Compound & Symmetry & Theory & Result & experiment \\
\hline
Ta3Ag & Pm-3n & PET-OMAD-S (machine-learned potential) & lowest optical phonon frequency at Γ (imaginary shown as negative) 76.24 cm^-1; mean coefficient of linear thermal expansion at T = 300 K 8.914 10⁻⁶/K; overall Grueneisen parameter (T = 300 K) 2.138; C$_p$(300 K) 98.48 J/(mol K); entropy (298.15 K) 162.04 J/(mol K) & - \\
SnSiGe$_2$ & P$\bar{4}$m2 & PET-OMAD-S (machine-learned potential) & lowest optical phonon frequency at Γ (imaginary shown as negative) 55.18 cm^-1; mean coefficient of linear thermal expansion at T = 300 K 4.503 10⁻⁶/K; CTE perpendicular to c at 300 K -3.514 10⁻⁶/K; linear thermal expansion coefficient parallel to the c axis at 300 K 20.54 10⁻⁶/K; overall Grueneisen parameter (T = 300 K) 0.523; C$_p$(300 K) 91.80 J/(mol K) & - \\
yttrium copper selenide YCuSe$_2$ & C2/m & r2SCAN meta-GGA & lowest optical phonon frequency at Γ (imaginary shown as negative) 68.75 cm^-1; mean coefficient of linear thermal expansion at T = 300 K 13.95 10⁻⁶/K; overall Grueneisen parameter (T = 300 K) 1.369; C$_p$(300 K) 97.48 J/(mol K); entropy (298.15 K) 151.16 J/(mol K) & - \\
cupric oxide (CuO) & P4$_2$/mmc & DFT (PBEsol) & lowest optical phonon frequency at Γ (imaginary shown as negative) 174.1 cm^-1; mean coefficient of linear thermal expansion at T = 300 K 3.701 10⁻⁶/K; overall Grueneisen parameter (T = 300 K) 0.541; C$_p$(300 K) 41.36 J/(mol K); entropy (298.15 K) 45.14 J/(mol K) & CuO (C2/c): linear thermal expansion coefficient 9.3 10⁻⁶/K (293 to 873 K); CuO (phase not stated): standard entropy 42.6 J/(mol K) (from free-energy function at 298.15 K); CuO (tenorite, C2/c): heat capacity 42.3 J/(mol K) (298.15 K) \\
Mg-Co-Ag compound Mg$_2$CoAg & P4/mmm & DFT (PBEsol) & lowest optical phonon frequency at Γ (imaginary shown as negative) 117.9 cm^-1; mean coefficient of linear thermal expansion at T = 300 K 17.78 10⁻⁶/K; overall Grueneisen parameter (T = 300 K) 1.789; C$_p$(300 K) 96.52 J/(mol K); entropy (298.15 K) 128.44 J/(mol K) & - \\
GaAlPBi & P$\bar{4}$m2 & PET-OMAD-S (machine-learned potential) & lowest optical phonon frequency at Γ (imaginary shown as negative) 35.44 cm^-1; mean coefficient of linear thermal expansion at T = 300 K 7.882 10⁻⁶/K; overall Grueneisen parameter (T = 300 K) 0.886; C$_p$(300 K) 91.80 J/(mol K); entropy (298.15 K) 136.00 J/(mol K) & - \\
zirconium aluminum nitride Zr$_2$AlN & R$\bar{3}$m & DFT (PBEsol) & lowest optical phonon frequency at Γ (imaginary shown as negative) 143.0 cm^-1; mean coefficient of linear thermal expansion at T = 300 K 7.417 10⁻⁶/K; overall Grueneisen parameter (T = 300 K) 1.474; C$_p$(300 K) 86.76 J/(mol K); entropy (298.15 K) 95.76 J/(mol K) & - \\
Pt2Mo-type MoNi2 & Immm & PET-OMAD-S (machine-learned potential) & lowest optical phonon frequency at Γ (imaginary shown as negative) 164.4 cm^-1; mean coefficient of linear thermal expansion at T = 300 K 9.239 10⁻⁶/K; overall Grueneisen parameter (T = 300 K) 2.074; C$_p$(300 K) 70.41 J/(mol K); entropy (298.15 K) 84.06 J/(mol K) & - \\
potassium lithium sulfide KLiS & P4/nmm & PET-OMAD-S (machine-learned potential) & lowest optical phonon frequency at Γ (imaginary shown as negative) 108.8 cm^-1; mean coefficient of linear thermal expansion at T = 300 K 30.07 10⁻⁶/K; CTE perpendicular to c at 300 K 28.98 10⁻⁶/K; linear thermal expansion coefficient parallel to the c axis at 300 K 32.24 10⁻⁶/K; overall Grueneisen parameter (T = 300 K) 1.462; C$_p$(300 K) 70.62 J/(mol K) & - \\
calcium magnesium sulfide Ca$_2$MgS$_3$ & P$\bar{3}$m1 & PET-OMAD-S (machine-learned potential) & lowest optical phonon frequency at Γ (imaginary shown as negative) 126.6 cm^-1; mean coefficient of linear thermal expansion at T = 300 K 14.77 10⁻⁶/K; CTE perpendicular to c at 300 K 17.01 10⁻⁶/K; linear thermal expansion coefficient parallel to the c axis at 300 K 10.29 10⁻⁶/K; overall Grueneisen parameter (T = 300 K) 1.529; C$_p$(300 K) 140.34 J/(mol K) & - \\
scandium indium yttrium nitride Sc$_2$InYN$_4$ & P2/m & r2SCAN meta-GGA & lowest optical phonon frequency at Γ (imaginary shown as negative) 118.7 cm^-1; mean coefficient of linear thermal expansion at T = 300 K 8.535 10⁻⁶/K; overall Grueneisen parameter (T = 300 K) 1.858; C$_p$(300 K) 161.76 J/(mol K); entropy (298.15 K) 153.04 J/(mol K) & - \\
MgNb2B6 & P6/mmm & PET-OMAD-S (machine-learned potential) & lowest optical phonon frequency at Γ (imaginary shown as negative) 215.0 cm^-1; mean coefficient of linear thermal expansion at T = 300 K 6.033 10⁻⁶/K; overall Grueneisen parameter (T = 300 K) 1.355; C$_p$(300 K) 146.07 J/(mol K); entropy (298.15 K) 111.51 J/(mol K) & - \\